Calculations on Sn2SSe2Te in P3m1 with LDA yield a volume of the unit cell of 149.0 Å³ and a number of formula units Z of 1.
With PBE+D3(BJ), we obtain for indium oxybromide in Pmmn, no. 59 a unit-cell volume of 130.3 Å³ and a number of atoms in the cell of 6.
With r2SCAN, we obtain for bcc beryllium a unit cell volume (2 atoms) of 15.65 Å³.
Calculations on Hf5Tc3O in P4/mmm, no. 123 with PBEsol yield a unit cell volume (Z = 1) of 145.9 Å³.
Calculations on ThFe4P12 in Im-3 with PBE yield a volume of the conventional unit cell (Z = 2) of 475.7 Å³.
Calculations on CsRbPdSe2 in C2/m, no. 12 with HSEsol yield a unit-cell volume (Z = 4) of 598.9 Å³.
With r2SCAN, we obtain for 2H-germanium a conventional cell volume of 91.26 Å³ and a number of atoms in the cell of 4.
With MACE-MPA-0 (machine-learned potential), we obtain for Al5BN6 in R3, no. 146 a conventional cell volume (hexagonal axes) of 350.7 Å³ and a number of atoms in the cell of 36.
Calculations on Cd3ZnSSe3 in P3m1 with WC yield a volume of the unit cell of 206.2 Å³, a number of formula units Z of 1 and a volume per atom of 25.77 Å³.
Calculations on SrHfN2 in P4/nmm, no. 129 with r2SCAN yield a cell volume V (8 atoms) of 133.3 Å³.
Calculations on Na2LaRuO6 in I4/mmm, no. 139 with PBEsol yield a unit cell volume of 295.0 Å³ and a number of atoms in the cell of 20.
Calculations on Sn3Ge4 in C2/m, no. 12 with MACE-MPA-0 (machine-learned potential) yield a cell volume of 784.6 Å³, a number of formula units Z of 4 and a volume per atom of 28.02 Å³.
With r2SCAN+rVV10, we obtain for Ga3SiCN3 in Pm, no. 6 a unit cell volume (Z = 1) of 88.00 Å³ and a volume per atom of 11.00 Å³.
Calculations on Ru7Al3 in C2/m with HSE12s yield a conventional cell volume of 265.1 Å³ and a number of formula units Z of 2.
Calculations on Ta5Ni2Ge3 in P4/mbm, no. 127 with r2SCAN yield a cell volume of 308.0 Å³ and a number of formula units Z of 2.
With r2SCAN, we obtain for Li6MgTiN4 in I-4 a conventional cell volume (24 atoms) of 231.4 Å³.